First-principles data

r2SCAN meta-GGA predicts that rhombohedral manganese antimonide (Mn2Sb3) (space group R-3c, no. 167) has a resistivity times mean free path along worst axis of 48.2 ×10⁻¹⁶ Ω m².
r2SCAN meta-GGA gives monoclinic rhodium tin arsenide (Rh4Sn3As) (space group Pm, no. 6) a bulk modulus of 140 GPa.